DFT (r2SCAN) gives KHSO4 in P41 a magnetic moment of 0.00 μ_B/atom.
r2SCAN+rVV10 predicts that the potassium nickel ruthenium hydride K2NiRuH6 in Fm-3m has a magnetic moment of 0.00 μ_B/atom.